Simulation summary

Compound & Symmetry & Theory & Result \\
\hline
tetragonal Cs2CuNiCl6 & I4/mmm, #139 & r2SCAN+U+rVV10 & closest Ni–Cl contact distance 2.28 angstrom; closest Cu–Cl contact distance 2.31 angstrom; closest Cs–Cl contact distance 3.45 angstrom \\
cubic CrCoRuGe & F-43m, #216 & r2SCAN & closest Co–Ge contact distance 2.53 angstrom; closest Cr–Co contact distance 2.53 angstrom; closest Cr–Ru contact distance 2.53 angstrom \\